Computed values

AlGa3N4 (#8) / DFT-r2SCAN / volume of the conventional unit cell 178.7 Å³ / number of formula units Z 2
BaSr2MgTe4 (P-1) / DFT-HSE06 / cell volume V (16 atoms) 577.9 Å³ / volume per atom 36.12 Å³